DFT results

According to PBE+D3(BJ), a sheet of 3R-NbS2 (R3m) (1 layer) has a cleavage energy of 0.6 J/m2.

At the PBE+D3(BJ) level, a sheet of 1T-HfSe2 (P-3m1) (2 layers) shows a cleavage energy of 0.5 J/m2.

At the r²SCAN level, AlTa3 (P63/mmc, No. 194) shows a density of states within about 0.2 eV of the Fermi level of 1.206 states/eV per atom.

At the r2SCAN+rVV10 level, Bi2NaRb4 (R-3m, No. 166) shows a density of 4.18 g/cm³, an energy above competing phases of 6 meV/atom, a cohesive energy of 1.85 eV/atom and a states at Fermi level of 0.06 per eV per atom.

In experiments on unstrained C (2H graphite, P63/mmc), a = 2.47, c = 6.724 Å (X-ray powder diffraction). In experiments on unstrained C (hexagonal, P63/mmc), the density is 2.27 g/cm³ (293 K). According to rev-vdW-DF2, graphite (C) (P63/mmc, No. 194) (ε_biax = +1.2% in the (0001) plane) has a lattice constant a of 2.495 Å, a lattice constant c of 6.616 Å, a density of 2.237 g/cm³, a mean distance to the nearest neighbour of 1.440 Å, a shortest distance from C to its first shell of neighbours of 1.440 Å and a longest distance from C to its first shell of neighbours of 1.440 Å.

In experiments on DyAlO3 (Pnma), the density is 7.702 g/cm³ (perovskite, from unit-cell volume). According to GGA-PBE, DyAlO3 (Pnma) has a density of 7.56 g/cm³ and an energy above competing phases of 13 meV/atom.

At the r²SCAN level, TaB4 (C2/m) (no spin) shows a density of 9.05 g/cm³, a cohesive energy of 6.88 eV/atom and a states at Fermi level of 0.21 per eV per atom.

At the r²SCAN level, Li3Zn2B2O5(BO3) (Amm2) shows a density of 3.44 g/cm³, an energy above competing phases of 58 meV/atom and a cohesive energy of 5.33 eV/atom.